Computed values

Formula & Space group & System & Functional & Remark & Result \\
\hline
tetragonal Ca$_2$IrAu & P4/mmm & - & r2SCAN & - & Ca-3d N(E$_F$) per eV per Ca atom 0.17; Ir-5d N(E$_F$) per eV per Ir atom 0.23; Au-5d N(E$_F$) per eV per Au atom 0.019 \\
tetragonal Zr$_2$RuPtSb$_2$ & I$\bar{4}$2d & absolute temperature 600 K & r2SCAN & - & lattice component of thermal conductivity (κ$_l$) 5.5 W/(m K); lattice thermal conductivity without isotope scattering 5.6 W/(m K); lattice thermal conductivity of a polycrystal with 100 nm grains 3.8 W/(m K); lattice thermal diffusivity 2.9 mm²/s; isochoric heat capacity Cv 1.92 MJ/(m³ K); heat-capacity-weighted anharmonic linewidth (% of frequency) 0.82 \\
TiVO3 & R3c & - & HSE06 & - & magnitude of the largest V magnetic moment within atomic spheres 1.99 Bohr magnetons \\
monoclinic La$_5$Ir$_2$Zn$_5$ & C2/m & - & r2SCAN & - & Ir–Zn nearest-neighbor distance 2.58 Å; shortest Zn–Zn bond length 2.70 Å; La–Ir nearest-neighbor distance 2.88 Å; La–Zn nearest-neighbor distance 3.05 Å \\
Rb4Re6S13 & C2/c & - & r²SCAN+rVV10 & - & avg. Bader vol. (Rb) 28.1 Å3; avg. Bader vol. (Re) 13.3 Å3; avg. Bader vol. (S) 27.3 Å3 \\
cubic La$_6$Mg$_{23}$Sb & Fm$\bar{3}$m & - & r2SCAN & - & absorptive part of the interband relative permittivity at 0.5 eV 87; absorptive part of the interband relative permittivity at 0.75 eV 73; absorptive part of the interband relative permittivity at 1 eV 47; absorptive part of the interband relative permittivity at 1.25 eV 35; absorptive part of the interband relative permittivity at 1.5 eV 30; absorptive part of the interband relative permittivity at 2 eV 19 \\
monoclinic MnScThO$_5$ & C2/m & - & PET-OMat, harmonic, on a structure that the potential relaxed and DFT didn't & - & lowest Γ-point optical phonon frequency from a machine-learned potential (negative if imaginary) 44 cm⁻¹; ω$_{max}$(Γ) (MLIP, no LO-TO splitting) 699 cm⁻¹; phonon ω$_{min}$ over cell-doubling q (ML potential, < 0 if imaginary) 19 cm⁻¹; frequency of the most unstable phonon mode with a machine-learned interatomic potential (negative, or 0 if all modes are stable) 0 cm⁻¹; maximum phonon frequency (machine-learning potential) 715 cm⁻¹; first moment of the normalised phonon DOS from a machine-learned potential 330 cm⁻¹ \\
monoclinic CuZn$_3$W$_4$O$_{16}$ & P2 & - & HSE06 & - & magnitude of the largest Cu magnetic moment within atomic spheres 0.80 Bohr magnetons \\
CsLuMo2O8 & P-3m1 & - & r2SCAN & - & Cs-site V$_{zz}$ -4.58 ×10²¹ V/m²; EFG asymmetry parameter η at the Cs site 0.00; absolute value of the nuclear quadrupole coupling constant of cesium 0.380 MHz; highest nuclear quadrupole resonance frequency of cesium 0.081 MHz; Lu-site V$_{zz}$ -5.59 ×10²¹ V/m²; EFG asymmetry parameter η at the Lu site 0.00 \\
Ne63F & Fm-3m & - & rev-vdW-DF2 & - & volume 21.9 Å³/atom \\
Na2Li(NH2)3 & P42/m & - & r²SCAN with HSE06 band edges & only lower bounds & n-type doping limit (E$_{CBM}$ − E$_F$) 0.26 eV \\
monoclinic Pd$_4$P & Pm & - & r2SCAN & - & formation enthalpy -0.41 eV/atom \\